Calculated properties

With PBEsol, we obtain for Ca3PbAg4Bi4 in Cm a volume of the conventional unit cell of 622.9 Å³, a number of atoms in the cell of 24 and a volume per atom of 25.95 Å³. Calculations on InSeO3F in P21/m with HSE06 yield a unit-cell volume of 181.0 Å³ and a number of atoms in the cell of 12. With PBEsol, we obtain for Cu3In2GaO6 in C2/m a volume of the conventional unit cell of 304.0 Å³ and a number of atoms in the cell of 24. Calculations on tantalum monophosphide (TaP) in P-6m2 with optB88-vdW yield a volume of the unit cell (Z = 1) of 32.05 Å³. With PET-OMAD-S (machine-learned potential), we obtain for SrCaPI in Pmm2 a volume of the conventional unit cell (Z = 1) of 165.1 Å³ and a volume per atom of 41.28 Å³. Calculations on Sc3CoGa3Ge2 in P-62m with r²SCAN yield a cell volume V (9 atoms) of 149.9 Å³ and a volume per atom of 16.66 Å³. Calculations on Be2Cd3SSe4 in Imm2 with PBEsol yield a conventional cell volume (Z = 2) of 447.6 Å³. With r2SCAN+rVV10, we obtain for SrP2 in P21/m a volume of the unit cell (Z = 2) of 153.7 Å³ and a volume per atom of 25.62 Å³. Calculations on Cs2CdCl2Br2 in I4/mmm with r2SCAN+D3(BJ)-ATM yield a volume of the conventional unit cell of 494.6 Å³, a number of formula units Z of 2 and a volume per atom of 35.33 Å³. Calculations on GaAlSe3 in R3c with PET-MAD-S 1.6+D3(BJ) (machine-learned potential) yield a cell volume V (hexagonal axes, Z = 6) of 620.3 Å³. Calculations on AlBNP in P3m1 with PET-OMat-S (machine-learned potential) yield a conventional cell volume (4 atoms) of 46.56 Å³. With Stillinger-Weber (force field), we obtain for Cd3HgS4 in R3m a cell volume (hexagonal axes) of 597.8 Å³, a number of formula units Z of 3 and a volume per atom of 24.91 Å³. Calculations on Pb3CdSTe3 in R3m with PET-MAD-S 1.6 (machine-learned potential) yield a unit cell volume (hexagonal axes, 24 atoms) of 747.1 Å³. With r²SCAN, we obtain for K2TlBO3 in Pmmn a conventional cell volume of 245.1 Å³ and a number of atoms in the cell of 14. With PBEsol, we obtain for SbNbS4 in I-4 a unit cell volume (12 atoms) of 332.5 Å³ and a volume per atom of 27.71 Å³. With PBEsol, we obtain for Mn4Ni5 in I4/m a unit cell volume (Z = 2) of 188.0 Å³. Calculations on K2NiF4-type calcium orthosilicate in I4/mmm with PBEsol yield a cell volume V (14 atoms) of 147.8 Å³. With LDA+U, we obtain for MgYAlPb2 in P3m1 a unit cell volume of 131.2 Å³ and a number of formula units Z of 1. With r²SCAN, we obtain for BaSr2GaO4F in I4/mcm a cell volume of 544.7 Å³, a number of atoms in the cell of 36 and a volume per atom of 15.13 Å³. With r²SCAN, we obtain for Fe3Se4 in P-42m a unit cell volume of 172.5 Å³, a number of atoms in the cell of 7 and a volume per atom of 24.64 Å³. Calculations on MgSnPAs in I212121 with PBEsol yield a volume of the conventional unit cell of 418.0 Å³ and a number of formula units Z of 4. With r²SCAN, we obtain for lithium antimony hexafluoride (LiSbF6) in Fm-3m a unit cell volume of 474.9 Å³ and a number of formula units Z of 4. Calculations on Mo2RhS2Se4 in P3m1 with LDA yield a unit-cell volume of 174.0 Å³ and a number of atoms in the cell of 9. With OFR2, we obtain for GaP in I4mm a unit-cell volume (Z = 2) of 70.98 Å³. With r²SCAN, we obtain for CoSbSe in P213 a unit cell volume of 216.7 Å³ and a number of atoms in the cell of 12. With r2SCAN+rVV10, we obtain for Ba2AuP in R-3m a cell volume (hexagonal axes) of 430.1 Å³ and a number of formula units Z of 3. With PBEsol, we obtain for Sc2TiN3 in Immm a unit cell volume of 124.8 Å³ and a number of atoms in the cell of 12. With PBEsol, we obtain for zincblende SiGe a volume of the unit cell of 169.8 Å³ and a number of formula units Z of 4. Calculations on Ag3Au2Sn in Fddd with r²SCAN yield a volume of the conventional unit cell (48 atoms) of 877.9 Å³ and a volume per atom of 18.29 Å³. Calculations on 1T-hafnium(IV) sulfide in P-3m1 with r2SCAN+D3(BJ) yield a unit cell volume (Z = 1) of 66.53 Å³. Calculations on In2Al2Te5S in Cm with MACE-MPA-0+D3(BJ) (machine-learned potential) yield a unit-cell volume (20 atoms) of 593.3 Å³. With HSE06, we obtain for V3CuN in Pm-3m a volume of the conventional unit cell of 57.25 Å³, a number of formula units Z of 1 and a volume per atom of 11.45 Å³.